First-principles data

When ZrSn3F10 in No. 63 is calculated with hybrid DFT (HSE06), the ε_inf is 3.05, the index of refraction is 1.75, the Δn is 0.069, the reflectance in the transparent region below the gap is 0.074 and the electronic part of the polarisability (α_el) is 20.2 Å³ per formula unit.